Simulation summary

DFT-r2SCAN gives K2 O9 Si3 Ti1 (space group R3) (remark: signs depend on the cell's orientation) a d11 of -4.2 pC/N, a d14 of -2.1 pC/N, a d15 of 5.0 pC/N, a d22 of -1.7 pC/N, a d31 of 3.8 pC/N and a d33 of -6.7 pC/N.
DFT-r2SCAN predicts that Cd1 Pb4 S2 Se3 (space group Imm2) has a lowest zone-center optical phonon frequency (negative if imaginary) of -46.30 cm^-1.
r2SCAN+rVV10 gives SbSiTe3 (space group R-3) a u_rms,∥c(Sb, 298 K) of 0.173 Å, an rms displacement of Sb perpendicular to c at 298 K of 0.125 Å, a u_rms,∥c(Si, 298 K) of 0.149 Å, an rms displacement of Si perpendicular to c at 298 K of 0.116 Å, a u_rms,∥c(Te, 298 K) of 0.153 Å and an rms displacement of Te perpendicular to c at 298 K of 0.125 Å.
DFT-r2SCAN gives the 119Sn Mössbauer spectrum of La3 Pd1 Pt1 Rh1 Sn3 (space group P-6) a chemical isomer shift of tin relative to SnO2 or CaSnO3 of 1.79 mm/s, a Mössbauer quadrupole splitting of tin of -0.94 mm/s, a Sn-site V_zz of 9.94 ×10²¹ V/m² and a (V_xx − V_yy)/V_zz at the Sn site of 0.96.